With r2SCAN, we obtain for intermetallic MnCo₂Ga₈ in Cmmm, #65 a volume of the unit cell (22 atoms) of 356.2 Å³ and a volume per atom of 16.19 Å³.